First-principles data

Within MACE-MPA-0 (machine-learned potential), Nb2MoZn (P4/mmm) (remark: without LO-TO splitting) is found to have a highest phonon wavenumber at q = 0 (without LO–TO splitting) of 185 cm-1.